With r²SCAN+rVV10, we obtain for SnGe₆Se₃Te₄ (R3m) a unit cell volume (hexagonal axes) of 1086 Å³, a number of formula units Z of 3 and a volume per atom of 25.85 Å³.